Calculated properties

At the r²SCAN level, L12 scandium trialuminide [Pm3̄m] shows a dip position in the reflection spectrum of 420 nm and a dip reflectivity R_dip of 58 %.
According to r²SCAN, HfPd₆Au₂ [P4₂/mnm] has a dip position in the reflection spectrum of 440 nm and a dip reflectivity R_dip of 50 %.
According to r²SCAN, PrOs2 [Fd-3m] has a dip position in the reflection spectrum of 520 nm and a dip reflectivity R_dip of 64 %.
According to r²SCAN, CaNi₂Ge [Pmmn] has a dip position in the reflection spectrum of 500 nm and a dip reflectivity R_dip of 45 %.
According to r²SCAN, ZrPd5As [P4/mmm] has a dip position in the reflection spectrum of 400 nm and a dip reflectivity R_dip of 46 %.
According to r²SCAN, Zr3S4 [Cmmm] has a dip position in the reflection spectrum of 440 nm and a dip reflectivity R_dip of 12 %.
According to r²SCAN, TiNbZn [P4/nmm] has a dip position in the reflection spectrum of 500 nm and a dip reflectivity R_dip of 53 %.
According to r²SCAN, BaPd₄Zn₈ [I4/mmm] has a dip position in the reflection spectrum of 420 nm and a dip reflectivity R_dip of 47 %.
According to r²SCAN, La2NbIr4Ge3 [P-4m2] has a dip position in the reflection spectrum of 660 nm and a dip reflectivity R_dip of 42 %.
At the r²SCAN level, MgTi2Ir3 [P4/mmm] shows a dip position in the reflection spectrum of 510 nm and a dip reflectivity R_dip of 49 %.
According to r²SCAN, Ba₃Au₄ [Immm] has a dip position in the reflection spectrum of 550 nm and a dip reflectivity R_dip of 36 %.
According to r²SCAN, Tb₅Tl₃ [I4/mcm] has a dip position in the reflection spectrum of 490 nm and a dip reflectivity R_dip of 32 %.
According to r²SCAN, Ca₃Au₄Ge₄ [Immm] has a dip position in the reflection spectrum of 490 nm and a dip reflectivity R_dip of 37 %.
At the r²SCAN level, La₂Ag [I4/mcm] shows a dip position in the reflection spectrum of 600 nm and a dip reflectivity R_dip of 68 %.
According to r²SCAN, Ca3La3Pt4 [Amm2] has a dip position in the reflection spectrum of 470 nm and a dip reflectivity R_dip of 38 %.
According to r²SCAN, Mn₂FeGa [Fm3̄m] has a dip position in the reflection spectrum of 480 nm and a dip reflectivity R_dip of 44 %.